[HSE06] HfAu4Zn (C2/m): conventional cell volume = 210.7 Å³, number of formula units Z = 2
[PBE] AuGa (Pnma): unit-cell volume = 149.0 Å³, number of formula units Z = 4
[r2SCAN] Nb₅Zr (Cmmm, no. 65): volume of the unit cell = 224.9 Å³, number of formula units Z = 2
[PBEsol] Pd5Ag (C2/m): cell volume V = 178.4 Å³, number of formula units Z = 2
[PET-OMat-S (machine-learned potential)] GaIn₅NAs₅ (Cm, no. 8): conventional cell volume (24 atoms) = 624.5 Å³, volume per atom = 26.02 Å³
[PET-OMat-S (machine-learned potential)] BiTb₂O₂ (I4/mmm, no. 139): volume of the conventional unit cell (10 atoms) = 208.0 Å³, volume per atom = 20.80 Å³
[PBEsol] LaOH (F-43m): volume of the conventional unit cell (Z = 4) = 177.1 Å³, volume per atom = 14.76 Å³
[r2SCAN+rVV10] La2Cu2Te3Se (P21): unit cell volume = 420.3 Å³, number of atoms in the cell = 16, volume per atom = 26.27 Å³
[PBEsol] Al₇Ru (P4/mmm, no. 123): unit cell volume = 121.2 Å³, number of atoms in the cell = 8
[PBEsol] (H3O)LiSO4 (R3): unit-cell volume (hexagonal axes, Z = 3) = 362.1 Å³
[PBEsol] gamma-Ge₃N₄: unit cell volume (56 atoms) = 557.4 Å³, volume per atom = 9.953 Å³
[HSE06+D3] BiScTe₃ (R3m, no. 160): volume of the unit cell (hexagonal axes) = 479.2 Å³, number of atoms in the cell = 15
[r2SCAN] Al₂AgLiSe₄ (I4̄, no. 82): volume of the conventional unit cell (16 atoms) = 382.4 Å³, volume per atom = 23.90 Å³
[PBEsol] Zn₂STe (R3m, no. 160): conventional cell volume (hexagonal axes) = 281.6 Å³, number of formula units Z = 3
[r2SCAN] Ga₂InIr₂ (I4/mmm, no. 139): volume of the conventional unit cell (Z = 2) = 166.0 Å³, volume per atom = 16.60 Å³
[optB88-vdW] KCdPO4 (I-4): conventional cell volume (14 atoms) = 251.7 Å³
[PET-OMat-S (machine-learned potential)] PtIrMoW (Pmm2, no. 25): unit-cell volume (4 atoms) = 60.95 Å³
[MACE-MPA-0 (machine-learned potential)] ZnNiO₂ (P4̄m2, no. 115) (remark: not the ground state; doubtful: it relaxed to a cell whose proportions differ from the given one's by over 8%): unit-cell volume (Z = 1) = 48.88 Å³
[r2SCAN] Hf₂₀Zn₁₉N₄₀ (Cm, no. 8): volume of the conventional unit cell = 1926 Å³, number of atoms in the cell = 158
[r2SCAN] TiLaP₂ (R3̄m, no. 166): unit cell volume (hexagonal axes) = 248.2 Å³, number of formula units Z = 3
[r2SCAN] TiAcRbO₄ (P2₁/m, no. 11): cell volume (14 atoms) = 313.9 Å³
[MACE-MPA-0 (machine-learned potential)] Zn₂MgS₃ (Cc, no. 9): unit cell volume = 507.8 Å³, number of atoms in the cell = 24
[HSE06] Hf2Ti2Ru (R-3m): unit cell volume (hexagonal axes) = 271.2 Å³, number of atoms in the cell = 15, volume per atom = 18.08 Å³
[HSE06] Y2Mn2ReNiSi4 (I-4): conventional cell volume = 667.8 Å³, number of atoms in the cell = 40
[LDA] hcp Mg (P63/mmc): cell volume (2 atoms) = 43.25 Å³, volume per atom = 21.62 Å³
[r2SCAN] Au₂Ni (C2/m, no. 12) (remark: doubtful): unit cell volume (12 atoms) = 182.8 Å³
[r2SCAN+rVV10] EuTeO₃I (P2₁/c, no. 14): volume of the unit cell (Z = 4) = 484.6 Å³
[BEEF-vdW] NaKPH (P3m1, no. 156): volume of the unit cell (4 atoms) = 97.06 Å³
[PET-MAD-S 1.6 (machine-learned potential)] MoSbAs (C2/m, no. 12): volume of the conventional unit cell = 239.9 Å³, number of formula units Z = 4
[PBE] Bi2AlS2Cl5 (P-1): unit-cell volume = 686.0 Å³, number of formula units Z = 2
[PBEsol] zinc-blende ZnSe (F4̄3m, no. 216): conventional cell volume = 178.5 Å³, number of atoms in the cell = 8
[PBEsol] CsO₄Br (I4₁/amd, no. 141): cell volume (Z = 4) = 483.0 Å³